monoclinic sodium tetrachloroiodate (NaICl$_4$) [C2/c] / r²SCAN+rVV10 / quadrupole coupling size (I) 2966 MHz / highest NQR line (I) 890 MHz
C8H7NO2S [P21/c] / r²SCAN+rVV10 / quadrupole coupling size (S) 14.0 MHz / highest NQR line (S) 7.04 MHz
monoclinic VFeLaCaO$_6$ [Pc] / r²SCAN+U / quadrupole coupling size (V) 6.54 MHz / highest NQR line (V) 1.40 MHz
rhombohedral ScZn$_2$CsBr$_8$ [R$\bar{3}$] / r²SCAN+rVV10 / quadrupole coupling size (Zn) 11.8 MHz / highest NQR line (Zn) 3.53 MHz / field gradient Vzz (Sc) -0.168 ×10²¹ V/m² / field gradient's asymmetry (Sc) 0.00 / quadrupole coupling size (Sc) 0.893 MHz / highest NQR line (Sc) 0.191 MHz
monoclinic V$_2$NiSe$_6$ [C2/m] / r²SCAN+rVV10 / quadrupole coupling size (V) 2.60 MHz / highest NQR line (V) 0.545 MHz
orthorhombic BiCa$_3$Sb [Pmmn] / r²SCAN+rVV10 / quadrupole coupling size (Sb) 53.7 MHz / highest NQR line (Sb) 16.1 MHz
SrAl2H8 [C2/m] / r²SCAN / quadrupole coupling size (Al) 2.42 MHz / highest NQR line (Al) 0.708 MHz
rhombohedral Zn$_{17}$MgCa [R3m] / r²SCAN / quadrupole coupling size (Mg) 1.38 MHz / highest NQR line (Mg) 0.414 MHz
TlAgCo2Cl6 [C2/c] / r²SCAN+U+rVV10 / quadrupole coupling size (Co) 5.78 MHz / highest NQR line (Co) 1.20 MHz
TiNbCAs [P-6m2] / r²SCAN / quadrupole coupling size (Nb) 0.439 MHz / highest NQR line (Nb) 0.073 MHz / field gradient Vzz (C) 0.17 ×10²¹ V/m² / field gradient's asymmetry (C) 0.00
tetragonal RhNiLaGe$_2$ [P4/nmm] / r²SCAN / quadrupole coupling size (Ni) 6.34 MHz / highest NQR line (Ni) 3.17 MHz / field gradient Vzz (Rh) 0.50 ×10²¹ V/m² / field gradient's asymmetry (Rh) 0.00
triclinic C$_{12}$H$_9$Cl$_3$INO [P$\bar{1}$] / r²SCAN+rVV10 / quadrupole coupling size (N) 3.81 MHz / highest NQR line (N) 3.13 MHz / field gradient Vzz (I) 106 ×10²¹ V/m² / field gradient's asymmetry (I) 0.05 / quadrupole coupling size (I) 1766 MHz / highest NQR line (I) 530 MHz
orthorhombic GdBaO$_3$ [Imma] / r²SCAN / quadrupole coupling size (Gd) 116 MHz / highest NQR line (Gd) 59.2 MHz
triclinic C$_{20}$H$_{16}$Cl$_2$O$_4$S$_2$ [P$\bar{1}$] / r²SCAN+rVV10 / quadrupole coupling size (Cl) 68.8 MHz / highest NQR line (Cl) 34.5 MHz
orthorhombic CoGd$_5$Sb$_2$ [Pnma] / r²SCAN+rVV10 / quadrupole coupling size (Sb) 53.4 MHz / highest NQR line (Sb) 14.2 MHz
hexagonal Mn$_3$Hf$_2$Ge [P6$_3$/mmc] / r²SCAN / quadrupole coupling size (Mn) 26.3 MHz / highest NQR line (Mn) 7.58 MHz / field gradient Vzz (Ge) -5.09 ×10²¹ V/m² / field gradient's asymmetry (Ge) 0.21 / quadrupole coupling size (Ge) 24.1 MHz / highest NQR line (Ge) 4.01 MHz
tetragonal Pt$_4$Ni$_4$V [I4/mmm] / r²SCAN / quadrupole coupling size (Ni) 2.53 MHz / highest NQR line (Ni) 1.40 MHz
orthorhombic ReK$_2$N$_3$ [Cmcm] / r²SCAN / quadrupole coupling size (Re) 431 MHz / highest NQR line (Re) 116 MHz
orthorhombic NiBaGe [Pnma] / r²SCAN / quadrupole coupling size (Ni) 11.2 MHz / highest NQR line (Ni) 5.80 MHz / field gradient Vzz (Ge) -10.1 ×10²¹ V/m² / field gradient's asymmetry (Ge) 0.95 / quadrupole coupling size (Ge) 47.7 MHz / highest NQR line (Ge) 7.34 MHz
Ba$_{3}$SrRhO$_{6}$ [R-3c, #167] / r²SCAN / quadrupole coupling size (Sr) 135 MHz / highest NQR line (Sr) 22.4 MHz / field gradient Vzz (Rh) -17.1 ×10²¹ V/m² / field gradient's asymmetry (Rh) 0.23 / field gradient Vzz (O) 10.0 ×10²¹ V/m² / field gradient's asymmetry (O) 0.12
hexagonal Co$_3$HfSi$_2$ [P6/mmm] / r²SCAN / quadrupole coupling size (Co) 5.20 MHz / highest NQR line (Co) 1.10 MHz / field gradient Vzz (Si) -5.03 ×10²¹ V/m² / field gradient's asymmetry (Si) 0.00
KNiAu3(CN)6 [P312] / r²SCAN / quadrupole coupling size (Ni) 2.34 MHz / highest NQR line (Ni) 1.17 MHz / field gradient's asymmetry (C) 0.04 / field gradient Vzz (N) -6.14 ×10²¹ V/m² / field gradient's asymmetry (N) 0.06
monoclinic Sn$_4$Pd$_2$Ni [C2/m] / r²SCAN / quadrupole coupling size (Pd) 90.5 MHz / highest NQR line (Pd) 25.9 MHz
triclinic Fe$_2$MgCsCl$_8$ [P$\bar{1}$] / r²SCAN+U+rVV10 / quadrupole coupling size (Mg) 1.26 MHz / highest NQR line (Mg) 0.355 MHz